Simulation summary

Formula & Space group & System & Theory & Remark & Result \\
\hline
K5CaTaP4 & Cc & - & DFT-HSE06 & - & computed E$_{g}$ 2.05 eV \\
Ta3Zn3C & Fd-3m & - & DFT-r2SCAN & - & free-carrier plasma frequency 1.71 eV; root mean square (RMS) electron velocity on the Fermi surface 2.27 ×10⁵ m/s; ρ·λ 41.9 ×10⁻¹⁶ Ω m² \\
NaBa$_{2}$Cu$_{3}$S$_{5}$ & C2/m & - & DFT-r2SCAN & - & elastic stiffness constant C$_{44}$ 21.6 GPa; elastic stiffness constant C$_{55}$ 31.7 GPa; elastic stiffness constant C$_{66}$ 37.6 GPa; elastic stiffness constant C$_{15}$ -2.1 GPa; elastic stiffness constant C$_{25}$ 2.2 GPa; elastic stiffness constant C$_{35}$ -2.4 GPa \\
NiPd$_{2}$Sn$_{8}$ & P$\bar{1}$ & - & DFT-r2SCAN & - & magnitude of e²qQ/h at the Pd site 47.0 MHz; highest nuclear quadrupole resonance frequency of palladium 12.5 MHz \\
cubic Cu(100) covered by orthorhombic CuSe$_{2}$(010) & - & - & r2SCAN+rVV10 & - & work per unit area to separate the interface into two free surfaces 1.66 J m-2; shortest interatomic distance across the interface 2.37 Å; ΔΦ (CuSe$_{2}$ relative to Cu) 0.691 eV \\
Ag$_{3}$Cu$_{3}$P$_{2}$S$_{8}$ & P1 & - & DFT-r2SCAN & - & rms displacement of Ag along one axis at 0 K 5.4 pm; rms displacement of Ag along one axis at room temperature 16.4 pm \\
C14 NbCo$_{2}$ & P6$_{3}$/mmc & - & DFT-r2SCAN & without LO-TO splitting & maximum zone-center phonon frequency (no LO-TO splitting) 336 cm⁻¹ \\
ZrTe2 & P63mc & sheet, 2 layers & r2SCAN+D3(BJ) & - & energy of cleavage 0.35 J m-2 \\